First-principles data

Q: What does r2SCAN meta-GGA give for P on C's site next to P on Si's site in 4H-SiC (space group P63mc)?
A: The metastable transition level above valence band (+2/+1) is 2.00 eV and the metastable transition level above valence band (+1/0) is 2.08 eV.

Q: What does r2SCAN meta-GGA give for the complex formed by substitutional Ti on the Si site and substitutional P on the Si site in beta-silicon nitride (space group P63/m, No. 176)?
A: The metastable transition level above valence band (0/-1) is 3.75 eV and the metastable transition level above valence band (-1/-2) is 3.69 eV.

Task: estimate the r2SCAN meta-GGA result for the complex formed by substitutional Sb on the Ge site and substitutional F on the O site in rutile germania (space group P42/mnm, No. 136).
Answer: metastable transition level above valence band (+2/+1) 2.50 eV and metastable transition level above valence band (+1/0) 2.37 eV

Task: estimate the HSE06 hybrid DFT result for the complex formed by a H interstitial defect and substitutional N on the O site in A-type lanthana (remark: N_O–H_i(+5) may not be converged).
Answer: metastable transition level above valence band (+5/+4) 1.71 eV and metastable transition level below conduction band (+5/+4) 3.59 eV

Q: What does HSE06 hybrid DFT give for the complex formed by substitutional Sn on the In site and substitutional N on the O site in IGZO (InGaZnO4) (space group P2/m, No. 10) (compositionally ordered alloy)?
A: The metastable transition level above valence band (+4/+3) is 0.70 eV, the metastable transition level below conduction band (+4/+3) is 2.28 eV, the metastable transition level above valence band (+3/+2) is 1.15 eV, the metastable transition level below conduction band (+3/+2) is 1.83 eV, the metastable transition level above valence band (+2/+1) is 0.33 eV and the metastable transition level below conduction band (+2/+1) is 2.65 eV.

Q: What does HSE06 hybrid DFT give for the complex formed by substitutional Y on the Sn site and substitutional F on the O site in α-tin monoxide (remark: F_O–Y_Sn(+2) has rearranged away from the named sites)?
A: The metastable transition level above valence band (+2/+1) is 0.41 eV.

Q: What does HSE06 hybrid DFT give for the complex formed by a H interstitial defect and a Si-site vacancy in sinoite (disilicon dinitride oxide) (remark: the host may rearrange around v_Si–H_i(+1); the host may rearrange around v_Si–H_i(0); v_Si–H_i(0) may not be converged)?
A: The metastable transition level above valence band (+1/0) is 1.98 eV and the metastable transition level below conduction band (+1/0) is 4.62 eV.

Q: What does PBE0 give for substitutional N on the O site in zirconium silicate (ZrSiO4) (space group I41/amd, No. 141) (remark: the host may rearrange around N_O(+4))?
A: The metastable transition level above valence band (+4/+3) is 1.79 eV.

Task: estimate the r2SCAN meta-GGA result for the complex formed by a Mg-site vacancy and a Mg-site vacancy in rock-salt magnesium oxide.
Answer: metastable transition level above valence band (-1/-2) 0.56 eV

Task: estimate the HSE06 hybrid DFT result for the complex formed by substitutional P on the Te site and substitutional Cl on the Te site in zinc-blende ZnTe (remark: the host may rearrange around Cl_Te–P_Te(-2)).
Answer: metastable transition level above valence band (-1/-2) 1.53 eV and metastable transition level below conduction band (-1/-2) 0.70 eV

Task: estimate the r2SCAN meta-GGA result for the complex formed by substitutional Y on the Zr site and substitutional Ga on the Zr site in m-zirconium dioxide.
Answer: metastable transition level above valence band (-1/-2) 0.53 eV

Task: estimate the HSE06 hybrid DFT result for the complex formed by substitutional Se on the P site and substitutional O on the P site in zinc-blende indium phosphide.
Answer: metastable transition level above valence band (+2/+1) 0.94 eV and metastable transition level below conduction band (+2/+1) 0.41 eV

Task: estimate the r2SCAN meta-GGA result for the complex formed by substitutional Mg on the Ti site and substitutional Al on the Ti site in anatase titanium dioxide (space group I41/amd, No. 141) (remark: the host may rearrange around Al_Ti–Mg_Ti(0)).
Answer: metastable transition level above valence band (0/-1) 0.92 eV

Q: What does HSE06 hybrid DFT give for substitutional As on the Te site in zinc-blende cadmium telluride (remark: the host may rearrange around As_Te(+1))?
A: The metastable transition level above valence band (+1/0) is 0.23 eV and the metastable transition level below conduction band (+1/0) is 1.28 eV.

Task: estimate the PBE0 result for substitutional F on the O site in o-hafnia (space group Pca21, No. 29).
Answer: metastable transition level above valence band (+1/0) 6.05 eV and metastable transition level above valence band (0/-1) 5.78 eV

Task: estimate the r2SCAN meta-GGA result for C on O's site next to interstitial Cu in α-quartz SiO2 (space group P3221) (remark: the host may rearrange around C_O–Cu_i(-3); C_O–Cu_i(-3) may not be converged).
Answer: metastable transition level above valence band (-2/-3) 5.91 eV